{"formula": "CaI₂ (calcium diiodide)", "sg": "No. 164", "xc": "PBEsol", "calculated band gap [eV]": 3.48, "observed": "band gap 6.0 eV"}
{"formula": "BaSe3", "sg": "P-421m", "xc": "r2SCAN+rVV10", "field gradient Vzz (Ba) [×10²¹ V/m²]": -2.08, "field gradient's asymmetry (Ba)": 0.00, "quadrupole coupling size (Ba) [MHz]": 11.9, "highest NQR line (Ba) [MHz]": 5.93}
{"formula": "NiGeTeO6", "sg": "P-31c", "xc": "r2SCAN+U", "sizes of spin moments (with spin-orbit coupling, Ni) [μB]": 1.76}
{"formula": "Ag₄Zn₂Sn", "sg": "No. 139", "xc": "r2SCAN", "permittivity at 633 nm (ε1)": -21, "permittivity at 633 nm (ε2)": 19}
{"formula": "La4MgRu", "sg": "F-43m", "xc": "r2SCAN", "interband ε2 (3 eV)": 13, "interband ε2 (5 eV)": 4.6}
{"formula": "Ti₅Sn₃Se", "sg": "No. 193", "xc": "r2SCAN", "plasma frequency [eV]": 2.16, "rms Fermi velocity [×10⁵ m/s]": 2.38, "resistivity times mean free path [×10⁻¹⁶ Ω m²]": 27.2, "lowest plasma frequency [eV]": 1.91, "highest plasma frequency [eV]": 2.60, "resistivity times mean free path along best axis [×10⁻¹⁶ Ω m²]": 19.4}
{"formula": "CaCr₂O₄ (calcium chromite)", "sg": "No. 62", "xc": "r2SCAN+U", "density [g/cm³]": 4.82, "energy above competing phases [meV/atom]": -71, "observed": "density 4.87 g/cm³ (β)"}
{"formula": "δ-germanium disulphide", "sg": "No. 142", "case": "germanium-site arsenic (As_Ge), growth conditions giving the lowest defect formation energy", "xc": "r2SCAN+rVV10 with HSE06 band edges", "formation energy with Fermi level in mid gap [eV]": 1.18}
{"formula": "YZrIn₂", "sg": "No. 65", "xc": "r2SCAN", "field gradient Vzz (In) [×10²¹ V/m²]": -14.8, "field gradient's asymmetry (In)": 0.04, "quadrupole coupling size (In) [MHz]": 276, "highest NQR line (In) [MHz]": 46.0}
{"formula": "CaVF₇", "sg": "No. 11", "case": "hole-type charge carriers", "xc": "HSE06 with spin–orbit coupling", "remark": "The holes are so heavy that they may hop rather than move in bands, which the calculation assumes", "highest power factor over relaxation time (300 K) [×10¹⁰ W/(m K² s)]": 9.9, "highest power factor over relaxation time (600 K) [×10¹⁰ W/(m K² s)]": 10, "highest power factor over relaxation time (900 K) [×10¹⁰ W/(m K² s)]": 9.2}
{"formula": "Y₄IrAg₃", "sg": "No. 123", "xc": "r2SCAN", "resistivity times mean free path along worst axis [×10⁻¹⁶ Ω m²]": 14.1}
{"formula": "HfZrNi₂Au₂Si₄", "sg": "No. 115", "case": "SL with (m, n) = (1, 1)", "xc": "WC", "remark": "doubtful: it includes the strain energy of another functional's geometry", "formation energy [eV/atom]": -0.53}
{"formula": "LaPt2Si", "sg": "Cmcm", "xc": "r2SCAN", "formation energy [eV/atom]": -1.24}
{"formula": "BaCu₆Te₆Se", "sg": "No. 3", "xc": "HSE06", "calculated least direct gap [eV]": 0.28, "calculated band gap with spin-orbit coupling [eV]": 0.23, "calculated least direct gap with spin-orbit coupling [eV]": 0.29}
{"formula": "LuI₃O₉", "sg": "No. 14", "case": "at the lattice parameters of EuI₃O₉", "xc": "PBEsol", "calculated smallest direct gap [eV]": 3.157}
{"formula": "C₆N₆O₃", "sg": "No. 4", "case": "+2.25% (001) biaxial strain, out-of-plane dimension fixed", "xc": "PBEsol+D3", "remark": "doubtful: the differences between the cells may be largely numerical noise or rounding", "mean electron effective mass [m_e]": 2.96}